Calculated properties

Gd$_{3}$Y$_{13}$O$_{24}$ [P1]
functional: DFT (r2SCAN)
unit-cell volume (40 atoms): 603.2 Å³

Sr$_{2}$Zn$_{3}$Ge [Pmm2]
functional: MS-B86bl
unit-cell volume (Z = 1): 154.4 Å³

Yb2Cr2C3 [C2/m]
functional: DFT (r2SCAN)
unit-cell volume (Z = 2): 186.6 Å³

PdSn$_{4}$ [Ccce]
functional: DFT-PBEsol
unit-cell volume: 470.8 Å³
number of formula units Z: 4

GaBi [P6$_{3}$/mmc]
functional: DFT-PBE
unit-cell volume: 108.0 Å³
number of atoms in the cell: 4

ZrWCB [R3m]
functional: rev-vdW-DF2
unit-cell volume (hexagonal axes, 12 atoms): 142.9 Å³
volume per atom: 11.91 Å³

Mn$_{3}$PdNi$_{4}$ [Cmmm]
functional: DFT-PBE
unit-cell volume: 200.1 Å³
number of formula units Z: 2

TiSi$_{2}$ [Immm]
functional: PET-OMat-S (machine-learned potential)
unit-cell volume: 85.43 Å³
number of atoms in the cell: 6

ZnO [F-43m]
functional: LDA+U
unit-cell volume (8 atoms): 85.88 Å³
volume per atom: 10.73 Å³

Li$_{3}$As [P6$_{3}$/mmc]
functional: r²SCAN+rVV10
unit-cell volume (8 atoms): 126.6 Å³

CdMgTe$_{2}$ [P-4m2]
functional: DFT-PBEsol
unit-cell volume: 134.3 Å³
number of formula units Z: 1
volume per atom: 33.57 Å³

Cu$_{2}$Ni$_{2}$Zn$_{4}$SiGe [P2/m]
functional: DFT-PBEsol
unit-cell volume (10 atoms): 134.4 Å³

Ta$_{2}$AuAl [I4/mmm]
functional: SOGGA
unit-cell volume (Z = 2): 131.2 Å³

B1 NaCl
functional: PET-OMat-S (machine-learned potential)
unit-cell volume: 184.7 Å³
number of atoms in the cell: 8

Ba$_{5}$In$_{4}$Te$_{4}$S$_{7}$ [Imm2]
functional: DFT (r2SCAN)
unit-cell volume: 1294 Å³
number of atoms in the cell: 40

TiV$_{2}$WN$_{4}$ [Pmm2]
functional: GFN1-xTB (tight binding)
unit-cell volume: 64.85 Å³
number of formula units Z: 1

Au2ZnSiSe2S2 [C2]
functional: hybrid DFT (HSE06)
remark: doubtful: it relaxed to a cell whose proportions differ from the given one's by over 8%
unit-cell volume: 373.9 Å³
number of atoms in the cell: 16

TaNb$_{3}$Se$_{6}$ [Pm]
functional: GFN1-xTB (tight binding)
unit-cell volume (10 atoms): 182.2 Å³

PbZn$_{3}$Se$_{4}$ [R3m]
functional: DFT (LDA)
unit-cell volume (hexagonal axes): 594.0 Å³
number of formula units Z: 3

MoSi [P4/nmm]
functional: DFT (r2SCAN)
unit-cell volume: 55.68 Å³
number of atoms in the cell: 4

ZrAgSi [P-6m2]
functional: DFT-PBEsol
unit-cell volume (3 atoms): 51.22 Å³
volume per atom: 17.07 Å³

Cu$_{7}$Al [R-3m]
functional: DFT-PBEsol
unit-cell volume (hexagonal axes): 283.6 Å³
number of formula units Z: 3

K2Pb2Ti2O7 [P-3]
functional: DFT (r2SCAN)
unit-cell volume (13 atoms): 244.5 Å³

C16H18ClN3O2 [P-1]
functional: r²SCAN+rVV10
unit-cell volume: 741.6 Å³
number of atoms in the cell: 80